{"formula": "La3Pd2Ag4", "sg": "C2/m, monoclinic", "xc": "r2SCAN", "L* value": 74, "CIE a*": 5, "CIELAB yellow-blue coordinate b*": 4, "chroma C*": 6}
{"formula": "Zr8Ta", "sg": "I4/mmm, tetragonal", "xc": "r2SCAN", "L* value": 79, "CIE a*": 3, "CIELAB yellow-blue coordinate b*": 2, "chroma C*": 3}